Calculated properties

LuWO4 (Cmmm) was studied in PBEsol+U, where its unit-cell volume (12 atoms) equals 150.1 Å³ and its volume per atom equals 12.51 Å³.
ordered Mg0.5Hg0.5S (C2/c) was studied in r²SCAN, where its unit-cell volume equals 354.2 Å³, its number of atoms in the cell equals 16 and its volume per atom equals 22.14 Å³.
La2AuSi2 (C2/m) was studied in PET-OMAD-S (machine-learned potential), where its unit-cell volume (20 atoms) equals 464.4 Å³ and its volume per atom equals 23.22 Å³.
Within PBE, BaPdZnAs2 (C2/m) is found to have a unit-cell volume (20 atoms) of 454.3 Å³.
RbCuO (Cmcm) was studied in r²SCAN+U, where its unit-cell volume equals 280.8 Å³ and its number of atoms in the cell equals 12.
Within PBEsol, MnNi6Zn (P-6m2) is found to have a unit-cell volume of 86.87 Å³, a number of atoms in the cell of 8 and a volume per atom of 10.86 Å³.
Within r²SCAN, LiTaN2 (R-3m) is found to have a unit-cell volume (hexagonal axes) of 124.9 Å³ and a number of atoms in the cell of 12.
Within r²SCAN, SrAcCo2O6 (P4/mmm) is found to have a unit-cell volume of 115.1 Å³ and a number of formula units Z of 1.
Within r²SCAN0, gamma-Na2BeF4 (Pnma) is found to have a unit-cell volume (28 atoms) of 337.7 Å³.
Within HSE06, CaLa7Ta8O8N16 (P1) is found to have a unit-cell volume (Z = 1) of 524.4 Å³.
Within SevenNet-l3i5 (machine-learned potential), IrCo4 (I4/m) is found to have a unit-cell volume (Z = 2) of 114.5 Å³.
Within r²SCAN0, half-Heusler ZrCoSb (F-43m) is found to have a unit-cell volume of 217.4 Å³, a number of formula units Z of 4 and a volume per atom of 18.12 Å³.
FeNi2F9 (P-3m1) was studied in PBE+U, where its unit-cell volume (Z = 1) equals 167.6 Å³ and its volume per atom equals 13.97 Å³.
Within LDA, Ba6ZrO8 (Fm-3m) is found to have a unit-cell volume of 1198 Å³ and a number of formula units Z of 4.
Within PBEsol, Al3BN4 (P3m1) is found to have a unit-cell volume of 74.98 Å³ and a number of atoms in the cell of 8.
Within GFN1-xTB (tight binding), SnSi4Ge5 (Cm) is found to have a unit-cell volume of 478.0 Å³ and a number of formula units Z of 2.
KZnAlF6 (Pnma) was studied in r²SCAN, where its unit-cell volume (Z = 4) equals 462.2 Å³ and its volume per atom equals 12.84 Å³.
Within PET-MAD-S 1.6 (machine-learned potential), LiLaS2 (R3m) is found to have a unit-cell volume (hexagonal axes) of 298.1 Å³, a number of atoms in the cell of 12 and a volume per atom of 24.85 Å³.
Within HSE06, kieserite-type FeSO4·H2O is found to have a unit-cell volume of 375.8 Å³ and a number of formula units Z of 4.
Rb3LuCl6 (Fm-3m) was studied in PBE, where its unit-cell volume (40 atoms) equals 1482 Å³.
1T-SnSe2 (P-3m1) was studied in LDA, where its unit-cell volume (Z = 1) equals 74.02 Å³.
Within HSEsol, magnesium oxide (R3m) is found to have a unit-cell volume (hexagonal axes, Z = 12) of 279.8 Å³.
Within HSE06, Hf3Zr2TiAu6 (Cmm2) is found to have a unit-cell volume (24 atoms) of 458.6 Å³.
Within PBEsol, ordered Sn0.5Ge0.25Si0.25O2 (P3m1) is found to have a unit-cell volume of 278.4 Å³ and a number of atoms in the cell of 12.
Within r²SCAN, NaMg2Ti2Nb6N11 (R-3m) is found to have a unit-cell volume (hexagonal axes, Z = 3) of 692.3 Å³ and a volume per atom of 10.49 Å³.
AgBSe2 (I-42d) was studied in LDA, where its unit-cell volume equals 297.8 Å³, its number of atoms in the cell equals 16 and its volume per atom equals 18.61 Å³.
Th3C (Immm) was studied in r²SCAN, where its unit-cell volume (Z = 2) equals 214.9 Å³.
Within PET-OMat-S (machine-learned potential), wurtzite magnesium sulfide is found to have a unit-cell volume (Z = 2) of 92.31 Å³ and a volume per atom of 23.08 Å³.
Within PET-MAD-S 1.6 (machine-learned potential), RbAlSiO4 (I-4) is found to have a unit-cell volume of 226.8 Å³, a number of formula units Z of 2 and a volume per atom of 16.20 Å³.
Within MACE-MPA-0 (machine-learned potential), Sr2VWO6 (Fm-3m) (remark: not the ground state) is found to have a unit-cell volume of 526.4 Å³ and a number of formula units Z of 4.
CsHgBr3 (Pm-3m) was studied in r²SCAN+rVV10, where its unit-cell volume equals 171.0 Å³ and its number of formula units Z equals 1.
TiNbO4 (Imm2) was studied in SevenNet-0 (machine-learned potential), where its unit-cell volume (12 atoms) equals 223.7 Å³.